First-principles data

With r2SCAN, we obtain for Pd2CuAgAu4 (P4/mmm) a theoretical band gap of 0.00 eV.
Calculations on C6H2F4 (C2/c) with HSE06 yield a theoretical band gap of 4.84 eV.
Calculations on Fe$_2$CoNi (I4/mmm) with vdW-DF2 yield a theoretical band gap of 0.00 eV.
With HSE06, we obtain for La6Mn2InGaS14 (P3) (spins ferromagnetic) a theoretical band gap of 2.80 eV.
With LDA, we obtain for ordered SnS$_{0.5}$Te$_{0.5}$ (R$\bar{3}$m) a theoretical band gap of 0.00 eV.
Calculations on Rb$_3$AlO$_3$ (C2/m) with HSE06 yield a theoretical band gap of 4.29 eV.
With WC, we obtain for Nb$_4$Mn$_4$Ni$_4$Al$_3$Ga (P$\bar{4}$3m) a theoretical band gap of 0.00 eV.
Calculations on LiAgCaBr$_4$ (Imma) with HSE06 yield a theoretical band gap of 4.30 eV.